First-principles data

formula & symmetry & functional & remark & net magnetic moment [μB per formula unit] \\
\hline
BNiRh$_{2}$Ti & P4/mmm & r2SCAN & another spin order may be lower & 0.92 \\
TiW4Si3 & I4/mcm & r2SCAN & - & 0.00 \\
CoMg$_{3}$Mn$_{6}$O$_{16}$ & P3m1 & HSE06 & not the ground state & 21.00 \\
HoLi$_{3}$P$_{2}$ & P$\bar{3}$m1 & r2SCAN & 4f moments left out & 0.00 \\
C$_{3}$La$_{2}$V$_{2}$ & C2/m & r2SCAN & - & 0.00 \\
Co$_{4}$TaW & F$\bar{4}$3m & PBE & another spin order may be lower & 0.58 \\
CrCsMnSe$_{2}$ & Cccm & r2SCAN & - & 0.00 \\
Hf$_{3}$Ir & I$\bar{4}$2m & PBEsol & - & 0.00 \\
Mo$_{3}$NiSe$_{8}$ & R$\bar{3}$ & r2SCAN & doubtful; another spin order may be lower & 4.02 \\
NiAuSnBi & P21/m & r2SCAN & - & 0.00 \\
CrPPd$_{5}$ & P4/mmm & OFR2 & other calculations of this phase find no net moment & 3.50 \\
S$_{8}$SnTiV$_{2}$ & P2/m & r2SCAN+D3(BJ) & another spin order may be lower & 2.02 \\
RbSrBr3 & Pnma & r2SCAN & - & 0.00 \\
SSc$_{2}$Te & R3m & r2SCAN & - & 0.00 \\
Au$_{3}$Bi$_{4}$Nd$_{3}$ & I$\bar{4}$3d & HSE06+D3 & 4f moments left out & 0.00 \\
AsCuMg & Cmmm & r2SCAN & - & 0.00 \\
Hf$_{2}$Mn$_{3}$Ru & R$\bar{3}$m & PBEsol & another spin order may be lower & 2.35 \\
F$_{3}$Ge & Fm$\bar{3}$m & r2SCAN & - & 0.00 \\
AuCsSe & Cmcm & r2SCAN+rVV10 & - & 0.00 \\
calcite-type BFeO$_{3}$ & R$\bar{3}$c & LAK & - & 0.00 \\
Co$_{2}$N & P4/mmm & r2SCAN & - & 2.98 \\
TlAuTe2 & P4/mbm & r2SCAN+rVV10 & - & 0.00 \\
CaCu5-type Fe$_{5}$Th & - & r2SCAN & - & 11.6 \\
AsCaO$_{8}$PTh & I$\bar{4}$m2 & r2SCAN & - & 0.00 \\